First-principles data

| formula | symmetry | system | theory | remark | result |
|---|---|---|---|---|---|
| tetragonal CdSiSb2 | No. 122 | - | r2SCAN + SOC | The undoped crystal's own electrons and holes change the coefficient by 10 μV/K or more up to 10¹⁹ per cm³ at 900 K, and the second set's often at heavier doping and lower temperature too. Those values hang on the gap, and on giving electrons and holes the same relaxation time. r2SCAN usually makes a gap too narrow. HSE06 gives these bands a gap of 0.84 eV | S (undoped, 300 K) -502 μV/K; S (undoped, 600 K) -248 μV/K; S (undoped, 900 K) -169 μV/K |
| KYbPS4 | Pnma | - | r2SCAN+rVV10 | - | formation energy per atom -1.3 eV/atom |
| triclinic C19H15N2P | No. 2 | - | r2SCAN+rVV10 | - | electron band mass 4.70 m0 |
| monoclinic FeNiAs | No. 6 | - | r2SCAN meta-GGA | - | nearest-neighbour Ni–As distance 2.28 angstrom; nearest-neighbour Fe–As distance 2.46 angstrom |
| monoclinic Rb3NdTm2O6 | No. 12 | - | r2SCAN meta-GGA | 4f levels left out | ΔE_hull 11 meV atom⁻¹; density 6.72 g/cm³ |
| Na3NdSc2Te6 | C2/m | Mg on Sc's site, in the growth that favours it most | r2SCAN+rVV10 with HSE06 band edges | - | formation energy at the VBM for charge state +1 1.27 eV; formation energy at the VBM for charge state 0 0.64 eV; formation energy at the VBM for charge state -1 0.67 eV |
| SrxPb1−xTiO3 (x = 0.5)/LaxBi1−xScO3 (x = 0.5) heterostructure grown on Sr0.5Pb0.5TiO3(001) | - | - | a dielectric-dependent hybrid + SOC | this method failed a lab check: barrier for electrons | barrier height for electrons going from Sr0.5Pb0.5TiO3 to La0.5Bi0.5ScO3 1.070 eV |
| tetragonal Sc5MgCu4 | No. 123 | - | r2SCAN meta-GGA | - | g(EF) 0.65 per eV per atom |
| monoclinic Nb2PtSe4S2 | No. 12 | - | r2SCAN+rVV10 | - | shear modulus of elasticity 23.6 GPa; Young's modulus E 59.6 GPa; Poisson's coefficient ν 0.26; density 6.54 g/cm³; hydrostatic bulk modulus 32.0 GPa; Ranganathan–Ostoja-Starzewski anisotropy index 3.4 |
| hexagonal Ho(0001)/hexagonal ZrB2(10-11) | - | - | r2SCAN+rVV10 | - | ideal work of separation (W_sep) 3.22 J/m^2; smallest cross-interface atomic separation 2.56 angstrom; work function difference (Ho minus ZrB2) -0.81 eV |
| tetragonal Y3Au2Ga | No. 123 | - | r2SCAN meta-GGA | - | gallium 4p occupation number per atom 2.4; occupied Ga 4p band center relative to the Fermi level -2.01 eV |
| rhombohedral BiGa3(BO3)4 | No. 155 | - | r2SCAN meta-GGA | - | n (E ⊥ c) 1.958; refractive index for light polarized along the c axis 1.859 |